Simulation summary

| Compound | Space group | Functional | Result |
|---|---|---|---|
| CsLuSe2 | #166 | HSE06 | calculated Eg 2.57 eV |
| YBCO6.5 (Ba4Y2Cu6O13) | #47 | r²SCAN | total magnetic moment per atom 0.00 μ_B/atom |
| Cu3AgCl4 | #121 | HISS | min. optical phonon freq. at Γ (imag. as negative) 37.15 cm-1 |
| Ba6Au5Sn | #71 | r²SCAN | ωp 2.95 eV; Fermi-surface rms average of vF 3.95 ×10⁵ m/s; electrical resistivity times electron MFP 24.3 ×10⁻¹⁶ Ω m²; ωp,min 2.62 eV; Drude plasma energy (maximum over directions) 3.28 eV; resistivity scaling figure of merit ρλ for the best axis 20.4 ×10⁻¹⁶ Ω m² |